crystal, symmetry, case, method, change of volume by one atom of Cu [Å³]
Ti8C2N5, P41212, single copper impurity atom, r²SCAN, 8.5